DFT results

| compound | space group | method | remark | result |
|---|---|---|---|---|
| Pb2Cd3SeTe4 | Cm | PET-MAD-S 1.6 (machine-learned potential) | - | volume of the conventional unit cell 746.4 Å³; number of formula units Z 2 |
| Ga5P3As2 | C2 | AM05 | - | unit-cell volume 422.4 Å³; number of formula units Z 2 |
| Ni4LiSb2 | R-3m, #166 | HSE06 | - | cell volume (hexagonal axes, Z = 3) 318.8 Å³ |
| YLa2Ag | P4mm, #99 | r2SCAN | - | unit cell volume 123.9 Å³; number of atoms in the cell 4 |
| Be3ZnCd4S8 | Pc, #7 | r²SCAN+rVV10 | - | volume of the unit cell 628.8 Å³; number of formula units Z 2 |
| Zn2Ag4SiGeSe4Te4 | C2, #5 | r2SCAN | - | cell volume 872.2 Å³; number of atoms in the cell 32; volume per atom 27.26 Å³ |
| CaSi2 | I4/mmm, #139 | SevenNet-l3i5 (machine-learned potential) | - | volume of the conventional unit cell 133.1 Å³; number of atoms in the cell 6 |
| GaAuBa2 | P21/m, #11 | r2SCAN | - | volume of the unit cell 275.0 Å³; number of formula units Z 2 |
| SnSi3 | P-4m2, #115 | PET-MAD-S 1.6 (machine-learned potential) | - | volume of the unit cell 93.95 Å³; number of formula units Z 1; volume per atom 23.49 Å³ |
| Cu3AsTe4 | Pmn21, #31 | PBEsol | - | volume of the conventional unit cell 412.5 Å³; number of atoms in the cell 16 |
| CuPdAgTa | P4/nmm, #129 | r2SCAN | - | unit-cell volume 121.9 Å³; number of atoms in the cell 8 |
| Tl2IrAsO8 | Cmmm, #65 | SCAN+rVV10 | - | volume of the conventional unit cell (Z = 2) 293.4 Å³; volume per atom 12.23 Å³ |
| Mo3Nb | P2/m, #10 | PBEsol | - | unit cell volume 63.20 Å³; number of formula units Z 1; volume per atom 15.80 Å³ |
| WS2 | P21/c, #14 | MACE-MPA-0 (machine-learned potential) | - | unit cell volume (12 atoms) 209.3 Å³ |
| Ga2NP | P3m1, #156 | PET-MAD-S 1.6 (machine-learned potential) | - | cell volume 124.2 Å³; number of atoms in the cell 8 |
| GaZnRh2 | Fm-3m, #225 | r2SCAN | - | cell volume 213.3 Å³; number of formula units Z 4; volume per atom 13.33 Å³ |
| ZnB2Se4 | I-4 | r²SCANh | - | volume of the conventional unit cell 260.8 Å³; number of atoms in the cell 14 |
| Sn3CdO7 | P-1, #2 | r2SCAN | - | volume of the unit cell 276.1 Å³; number of formula units Z 2; volume per atom 12.55 Å³ |
| Al2GaInO6 | R3, #146 | MACE-MPA-0+D3(BJ) (machine-learned potential) | - | volume of the conventional unit cell (hexagonal axes) 296.0 Å³; number of formula units Z 3; volume per atom 9.867 Å³ |
| CuPt-ordered Ga2AsSb | R3m | PBE | - | unit-cell volume (hexagonal axes, 12 atoms) 322.6 Å³ |
| Zn5Ta17 | P2/m, #10 | r2SCAN | - | volume of the unit cell 379.7 Å³; number of formula units Z 1 |
| GaNi5P | P4/mmm, #123 | r²SCAN+rVV10 | - | unit cell volume 78.05 Å³; number of formula units Z 1; volume per atom 11.15 Å³ |
| Sn2Ni2CaO7 | I4/mmm, #139 | PBEsol | not the ground state | unit cell volume 279.7 Å³; number of formula units Z 2; volume per atom 11.65 Å³ |
| CuSO4 | Cmcm, #63 | PBEsol | - | volume of the unit cell 262.9 Å³; number of atoms in the cell 24 |